Simulation summary

r2SCAN shifted to the HSE06 gap gives CuNd3GeS7 (space group P63) a refractive index n (λ → ∞) of 2.59, an optical dielectric constant of 6.69, a n(589 nm) of 2.75, an optical birefringence (λ → ∞) of 0.079, an optical anisotropy Δn (589 nm) of 0.109 and an Abbe number Vd of 12.
r2SCAN shifted to the HSE06 gap predicts that RhAg2TlF6 (space group R-3) has a refractive index n (λ → ∞) of 1.84, an optical dielectric constant of 3.38, a n(589 nm) of 1.88, an optical birefringence (λ → ∞) of 0.022, an optical anisotropy Δn (589 nm) of 0.026 and an Abbe number Vd of 25.
r2SCAN shifted to the HSE06 gap gives Li5Na3Cl8 (space group R-3m) a refractive index n (λ → ∞) of 1.66, an optical dielectric constant of 2.75, a n(589 nm) of 1.68, an optical birefringence (λ → ∞) of 0.001, an optical anisotropy Δn (589 nm) of 0.001 and an Abbe number Vd of 51.
r2SCAN+rVV10 shifted to the HSE06 gap gives Sn2Zn2Sb3P (space group C2) a refractive index n (λ → ∞) of 3.81, an optical dielectric constant of 14.5, a n(589 nm) of 4.24, an optical birefringence (λ → ∞) of 0.320, an optical anisotropy Δn (589 nm) of 0.642 and an absorption threshold for vertical transitions at α = 1 μm⁻¹ of 0.77 eV.
r2SCAN+U shifted to the HSE06 gap gives MoFe4Sr5O15 (space group C2/m) a refractive index n (λ → ∞) of 3.29, an optical dielectric constant of 10.8, a n(589 nm) of 1.97, an optical birefringence (λ → ∞) of 0.734, an optical anisotropy Δn (589 nm) of 0.355 and an absorption threshold for vertical transitions at α = 1 μm⁻¹ of 0.74 eV.
r2SCAN+rVV10 shifted to the HSE06 gap gives C8H6AgF6N4P (space group Fdd2) a refractive index n (λ → ∞) of 1.70, an optical dielectric constant of 2.90, a n(589 nm) of 1.75, an optical birefringence (λ → ∞) of 0.236, an optical anisotropy Δn (589 nm) of 0.261 and an Abbe number Vd of 21.
r2SCAN shifted to the HSE06 gap predicts that SrZnF6 (space group P-1) has a refractive index n (λ → ∞) of 1.82, an optical dielectric constant of 3.31, a n(589 nm) of 2.12, an optical birefringence (λ → ∞) of 0.724, an optical anisotropy Δn (589 nm) of 1.155 and an absorption threshold for vertical transitions at α = 1 μm⁻¹ of 2.34 eV.
r2SCAN shifted to the HSE06 gap gives Be3Cd4Si3O12Se (space group P-43n) a refractive index n (λ → ∞) of 1.78, an optical dielectric constant of 3.16, a n(589 nm) of 1.81, an Abbe number Vd of 34, an absorption threshold for vertical transitions at α = 1 μm⁻¹ of 4.47 eV and a computed optical absorption onset relative to Eg of 0.06 eV.
r2SCAN+U shifted to the HSE06 gap predicts that Ni2LiNaF6 (space group R3) has a refractive index n (λ → ∞) of 1.48, an optical dielectric constant of 2.20, a n(589 nm) of 1.49, an optical birefringence (λ → ∞) of 0.001, an optical anisotropy Δn (589 nm) of 0.001 and an Abbe number Vd of 68.
r2SCAN+rVV10 shifted to the HSE06 gap predicts that Cd2SrK2S4 (space group C2/m) has a refractive index n (λ → ∞) of 2.09, an optical dielectric constant of 4.35, a n(589 nm) of 2.19, an optical birefringence (λ → ∞) of 0.044, an optical anisotropy Δn (589 nm) of 0.044 and an absorption threshold for vertical transitions at α = 1 μm⁻¹ of 2.85 eV.
r2SCAN+U shifted to the HSE06 gap gives TcNiF6 (space group R-3) a refractive index n (λ → ∞) of 1.64, an optical dielectric constant of 2.69, a n(589 nm) of 1.66, an optical birefringence (λ → ∞) of 0.013, an optical anisotropy Δn (589 nm) of 0.015 and an Abbe number Vd of 43.
r2SCAN shifted to the HSE06 gap gives Cs2HgC2O6 (space group C2/m) a refractive index n (λ → ∞) of 1.68, an optical dielectric constant of 2.83, a n(589 nm) of 1.71, an optical birefringence (λ → ∞) of 0.170, an optical anisotropy Δn (589 nm) of 0.200 and an absorption threshold for vertical transitions at α = 1 μm⁻¹ of 3.26 eV.